DFT results

When NiPtIr2Si4 (space group Pm, No. 6) is calculated with SevenNet-l3i5 (machine-learned potential), the cell volume V (Z = 1) is 114.1 Å³.

When Gd4O5 (space group P-3m1, No. 164) is calculated with r2SCAN meta-GGA, the cell volume V (Z = 7) is 1000 Å³.

We ran bond-order (force field) on Cd5SeTe4 (space group I-4) and found that its cell volume V is 653.1 Å³, its number of formula units Z is 2 and its volume per atom is 32.66 Å³.

We ran r2SCAN meta-GGA on Sn2Mg5 (space group Ibam, No. 72) and found that its cell volume V is 645.7 Å³, its number of atoms in the cell is 28 and its volume per atom is 23.06 Å³.

We ran DFT-LDA on NaICl2 (space group R-3m, No. 166) and found that its cell volume V (hexagonal axes) is 327.0 Å³ and its number of formula units Z is 3.

When MgPb3Se2Te2 (space group Cmmm) is calculated with GFN1-xTB (tight binding), the cell volume V (Z = 2) is 420.3 Å³.

We ran r2SCAN meta-GGA on TiTa3O8 (space group I-42m, No. 121) and found that its cell volume V (Z = 2) is 254.4 Å³ and its volume per atom is 10.60 Å³.

When W2TiHfSi2 (space group Amm2, No. 38) is calculated with HISS, the cell volume V is 186.3 Å³ and the number of formula units Z is 2.

When TiAgCu3Te4 (space group I222, No. 23) is calculated with PET-OMat-S (machine-learned potential), the cell volume V is 456.4 Å³, the number of atoms in the cell is 18 and the volume per atom is 25.35 Å³.

When Zn2Sn3S5 (space group I4/mmm, No. 139) is calculated with DFT-LDA, the cell volume V is 413.9 Å³ and the number of formula units Z is 2.

We ran PET-MAD-S 1.6 (machine-learned potential) on antifluorite Na2Se (space group Fm-3m) and found that its cell volume V is 311.1 Å³, its number of formula units Z is 4 and its volume per atom is 25.93 Å³.

We ran r2SCAN meta-GGA on Al8Ni (space group I4/mmm, No. 139) and found that its cell volume V is 270.2 Å³ and its number of atoms in the cell is 18.

When Lu3InO6 (space group Pm, No. 6) is calculated with r2SCAN meta-GGA, the cell volume V is 140.6 Å³ and the number of formula units Z is 1.

We ran MACE-MPA-0 (machine-learned potential) on BP (space group P-6m2, No. 187) and found that its cell volume V (Z = 1) is 21.59 Å³.

We ran DFT (PBEsol) on Ir5Si (space group Cmmm) and found that its cell volume V (12 atoms) is 165.2 Å³.

When ZrSi2O6 (space group C222, No. 21) is calculated with MACE-MPA-0 (machine-learned potential), the cell volume V is 315.0 Å³, the number of atoms in the cell is 18 and the volume per atom is 17.50 Å³.

We ran optB88-vdW on SnGeCO6 (space group P312, No. 149) and found that its cell volume V (9 atoms) is 84.23 Å³ and its volume per atom is 9.359 Å³.

When β-Nb2N (space group P-31m, No. 162) is calculated with optB88-vdW, the cell volume V is 122.8 Å³ and the number of formula units Z is 3.

We ran PET-OMAD-S (machine-learned potential) on TaScLi2S4 (space group P2/m, No. 10) and found that its cell volume V (8 atoms) is 130.3 Å³.

When Cd2RuTi3 (space group P4/mmm, No. 123) is calculated with r2SCAN meta-GGA, the cell volume V (6 atoms) is 103.7 Å³.

We ran HSEsol on SnGa4Sb2Se (space group I-42m, No. 121) and found that its cell volume V (Z = 2) is 433.4 Å³.

When Al2IrNb (space group I-4m2, No. 119) is calculated with DFT (PBEsol), the cell volume V (8 atoms) is 120.9 Å³.

When δ-TiH2 is calculated with DFT (PBEsol), the cell volume V is 83.77 Å³, the number of atoms in the cell is 12 and the volume per atom is 6.981 Å³.

We ran MACE-MPA-0 (machine-learned potential) on WVN2 (space group P4/mmm) and found that its cell volume V is 37.27 Å³ and its number of atoms in the cell is 4.